DFT results

antimony(III) fluoride (SbF$_3$) (Ama2) / PBEsol+D3(BJ) / cell volume V: 236.3 Å³ / number of atoms in the cell: 16